crystal, symmetry, method, result
Sc₃Ir₂In₃, "P6̄2m, #189", r²SCAN, cell volume V (Z = 1) 157.8 Å³
BaLaAgS₂Se, "Cmcm, #63", PET-MAD-S 1.6 (machine-learned potential), cell volume V (Z = 4) 667.1 Å³
In₆PAs₄Sb, "P3m1, #156", LDA, cell volume V 340.1 Å³; number of formula units Z 1
HfW2CrN2, P4mm, OFR2, cell volume V (6 atoms) 70.34 Å³